{"formula": "CaSn3S4", "sg": "Cmmm, no. 65", "xc": "r²SCAN", "G-modulus [GPa]": 32.5, "E [GPa]": 82.4, "ν": 0.27, "ρ [g/cm3]": 4.46, "bulk modulus −V(∂P/∂V) [GPa]": 59.3, "universal anisotropy index A^U": 1.5}
{"formula": "MnFe5Pt2", "sg": "P-4m2, no. 115", "xc": "r²SCAN", "G-modulus [GPa]": 87, "E [GPa]": 225}
{"formula": "TiGeSe4", "sg": "Cmc2_1, no. 36", "xc": "r2SCAN+rVV10", "G-modulus [GPa]": 22.9, "E [GPa]": 55.8, "ν": 0.22, "ρ [g/cm3]": 5.27, "bulk modulus −V(∂P/∂V) [GPa]": 27.7, "universal anisotropy index A^U": 1.6}
{"formula": "Gd4IrIn", "sg": "F-43m, no. 216", "xc": "r²SCAN", "G-modulus [GPa]": 28.5, "E [GPa]": 74.6, "ν": 0.31, "ρ [g/cm3]": 9.52, "bulk modulus −V(∂P/∂V) [GPa]": 64.9, "universal anisotropy index A^U": 0.04}
{"formula": "Cs2TeO3 (cesium tellurite)", "sg": "P321, no. 150", "xc": "r2SCAN+rVV10", "G-modulus [GPa]": 8.2, "E [GPa]": 22.0, "ν": 0.35, "ρ [g/cm3]": 4.76, "bulk modulus −V(∂P/∂V) [GPa]": 23.8, "universal anisotropy index A^U": 0.93}
{"formula": "YMnRuGe2", "sg": "I-4m2, no. 119", "xc": "r²SCAN", "G-modulus [GPa]": 68.7, "E [GPa]": 174, "ν": 0.27, "ρ [g/cm3]": 7.45, "bulk modulus −V(∂P/∂V) [GPa]": 126, "universal anisotropy index A^U": 0.15}
{"formula": "LaPd2Cu3", "sg": "Cmmm, no. 65", "xc": "r²SCAN", "G-modulus [GPa]": 51.3, "E [GPa]": 136, "ν": 0.32, "ρ [g/cm3]": 9.08, "bulk modulus −V(∂P/∂V) [GPa]": 127, "universal anisotropy index A^U": 0.14}
{"formula": "NiPtP", "sg": "P2_1/m, no. 11", "xc": "r²SCAN", "G-modulus [GPa]": 55.4, "E [GPa]": 151, "ν": 0.36, "ρ [g/cm3]": 12, "bulk modulus −V(∂P/∂V) [GPa]": 159, "universal anisotropy index A^U": 1.9}
{"formula": "CoNi2CuN", "sg": "P4/mmm", "xc": "r²SCAN", "G-modulus [GPa]": 79.8, "E [GPa]": 213, "ν": 0.33, "ρ [g/cm3]": 8.23, "bulk modulus −V(∂P/∂V) [GPa]": 214, "universal anisotropy index A^U": 1.3}
{"formula": "Zr2Co3Si", "sg": "P6_3/mmc, no. 194", "xc": "r²SCAN", "G-modulus [GPa]": 92.1, "E [GPa]": 239, "ν": 0.30, "ρ [g/cm3]": 7.87, "bulk modulus −V(∂P/∂V) [GPa]": 195, "universal anisotropy index A^U": 0.81}
{"formula": "Bi2GeO5", "sg": "Cmc2_1, no. 36", "xc": "r²SCAN", "G-modulus [GPa]": 45, "E [GPa]": 110}
{"formula": "Y4Ru3Pt9", "sg": "Pm-3m", "xc": "r²SCAN", "G-modulus [GPa]": 80, "E [GPa]": 208}